Simulation summary

[Boltzmann equation in the hybrid HSE06] Sn₃Mg₂O₈ (P6₃mc): share of the lattice thermal conductivity that is tunnelling between modes at 300 K by the Boltzmann equation in HSE06 = 3.46 %, ratio of the lattice thermal conductivity in HSE06 at 300 K in the best direction to that in the worst = 2.07, lattice thermal conductivity in HSE06 at 300 K in the worst direction = 6.70 W/(m K), mean width of the phonons, as a share of their frequency, in HSE06 at 300 K = 1.3 %, mean lattice thermal conductivity at 300 K by the Boltzmann equation in HSE06 = 11.50 W/(m K)